DFT results

When CdAg₂SiTeS₃ (space group #8) is calculated with DFT-r2SCAN, the tellurium 5s band centre (filled states only, valence band top at zero) is -11.16 eV, the Te 5p PDOS per atom integrated over occupied states is 4.7, the tellurium 5p band centre (filled states only, valence band top at zero) is -2.46 eV, the S 3p PDOS per atom integrated over occupied states is 4.9 and the sulfur 3p band centre (filled states only, valence band top at zero) is -3.59 eV.

When Pb₆PoSe₅ (space group #12) is calculated with r2SCAN+rVV10, the selenium 4p band centre (filled states only, valence band top at zero) is -2.49 eV.

When TlBaZnBr5 (space group C2/c) is calculated with r2SCAN+rVV10, the zinc 3d band centre (filled states only, valence band top at zero) is -5.43 eV, the Br 4p PDOS per atom integrated over occupied states is 5.6 and the bromine 4p band centre (filled states only, valence band top at zero) is -1.17 eV.

We ran r2SCAN+rVV10 on InGdBa₂Se₅ (space group #36) and found that its indium 5s band centre (filled states only, valence band top at zero) is -5.87 eV, its In 5p PDOS per atom integrated over occupied states is 1.6, its Se 4p PDOS per atom integrated over occupied states is 4.9 and its selenium 4p band centre (filled states only, valence band top at zero) is -1.55 eV.

When Y₂GeI₂ (space group #166) is calculated with r2SCAN+rVV10, the iodine 5p band centre (filled states only, valence band top at zero) is -3.50 eV.

When Ta₂Cu₃Cs₃S₈ (space group #5) is calculated with r2SCAN+rVV10, the sulfur 3p band centre (filled states only, valence band top at zero) is -2.78 eV.

When CH₆BeCl₃P (space group #7) is calculated with r2SCAN+rVV10, the chlorine 3p band centre (filled states only, valence band top at zero) is -1.09 eV.

We ran r2SCAN+rVV10 on ThPoSe (space group #62) and found that its selenium 4p band centre (filled states only, valence band top at zero) is -3.51 eV.

We ran r2SCAN+rVV10 on KLiPb2Br6 (space group R3) and found that its bromine 4p band centre (filled states only, valence band top at zero) is -1.81 eV.

When BaAgTl₂Br₅ (space group #36) is calculated with r2SCAN+rVV10, the barium 5p band centre (filled states only, valence band top at zero) is -11.92 eV, the Br 4p PDOS per atom integrated over occupied states is 5.5 and the bromine 4p band centre (filled states only, valence band top at zero) is -1.85 eV.

When Sr₃Ge₂As₄ (space group #15) is calculated with r2SCAN+rVV10, the arsenic 4p band centre (filled states only, valence band top at zero) is -1.76 eV.

When defect chalcopyrite Ga₂MnSe₄ is calculated with DFT-r2SCAN, the selenium 4p band centre (filled states only, valence band top at zero) is -2.36 eV.